First-principles data

- Sr2CuO2Br (R-3m), at 300 K: DFT (r2SCAN) median mean free path of heat carriers 20 nm, median phonon group velocity (heat-carrying modes) 2.0 km s⁻¹, median τ of heat-carrying phonons 9.7 ps
- C14H22Cl4N2NiO10 (P-1, No. 2): hybrid DFT (HSE06) calculated smallest direct band-gap energy E_g,dir 4.93 eV